Calculated properties

| Compound | Space group | Case | Functional | Remark | Result |
|---|---|---|---|---|---|
| Rh4CuAl3 | R-3m, #166 | - | r2SCAN | - | DOS near EF (about ±0.4 eV) 0.355 states/eV per atom |
| PdCoO2 delafossite | - | - | r2SCAN | - | DOS near EF (about ±0.4 eV) 0.189 states/eV per atom |
| ScNi2 | Fd-3m, #227 | Nb incorporated on the Sc sublattice (Nb_Sc), 1/8 substitution | r2SCAN | - | DOS near EF (about ±0.4 eV) 0.818 states/eV per atom |
| Mg2La2Ag2Si3Ge | C2, #5 | - | LDA | - | DOS near EF (about ±0.4 eV) 0.368 states/eV per atom; E_mix (ref. MgLaAgSi2 and MgLaAgGe2, both I-4m2) 1.917 meV atom⁻¹ |
| PtTiNb2S8 | P3m1 | -1.2% biaxial strain in the (0001) plane | GFN1-xTB (tight binding) | doubtful: it relaxed to a cell whose proportions differ from the given one's by over 8% | DOS near EF (about ±0.4 eV) 0.983 states/eV per atom; energy relative to the unstrained structure 1.257 meV atom⁻¹; average in-plane stress (tensile positive) -1.200 GPa |
| Hf6FeSe2 | P-62m, #189 | - | HSE12 | - | DOS near EF (about ±0.4 eV) 0.331 states/eV per atom |
| NbMo2ReS8 | Pmm2, #25 | neutral Mo monovacancy (V_Mo) (site 1 of 2), 24-atom host supercell | rVV10 | - | DOS near EF (about ±0.4 eV) 0.640 states/eV per atom |
| Ta4AlC3 MAX phase | - | La incorporated on the Ta sublattice (La_Ta) (6-fold site), x_La = 4.17% | PBEsol | - | DOS near EF (about ±0.4 eV) 0.260 states/eV per atom |
| Ta3Ru3GeSi2 | P-62m, #189 | - | N12 | - | DOS near EF (about ±0.4 eV) 0.647 states/eV per atom |
| SrMg5 | P4/mmm, #123 | K incorporated on the Sr sublattice (K_Sr), 1/9 substitution | r2SCAN | doubtful | DOS near EF (about ±0.4 eV) 0.436 states/eV per atom |
| HfSeTe | Pm, #6 | P incorporated on the Se sublattice (P_Se) (site 2 of 4), 1/8 substitution | rev-vdW-DF2 | - | DOS near EF (about ±0.4 eV) 0.224 states/eV per atom |
| GeSi7C7Sn | Cm, #8 | neutral Ge on the Si site (Ge_Si) (site 5 of 7), 48-atom host supercell | LDA | - | DOS near EF (about ±0.4 eV) 0.079 states/eV per atom |
| NaTi5Se8 | C2/m, #12 | neutral interstitial Se (Se_i), 28-atom host supercell | LDA | - | DOS near EF (about ±0.4 eV) 0.670 states/eV per atom |
| Ti6Ga2C | Fm-3m, #225 | Al incorporated on the Ga sublattice (Al_Ga), 1/8 substitution | PBEsol | - | DOS near EF (about ±0.4 eV) 1.071 states/eV per atom; net spin magnetisation per cell 7.689 μ_B; highest spin moment of any atom 0.180 μ_B |
| Mg2Zr4CN | P-3m1, #164 | neutral N monovacancy (V_N), 32-atom host supercell | LDA | - | DOS near EF (about ±0.4 eV) 0.696 states/eV per atom |
| Ta2FeB2 | P4/mbm, #127 | P incorporated on the B sublattice (P_B), 1/12 substitution | PBEsol | - | DOS near EF (about ±0.4 eV) 0.444 states/eV per atom; spin polarisation of the electronic states near the Fermi level 23.86 %; highest spin moment of any atom 1.623 μ_B |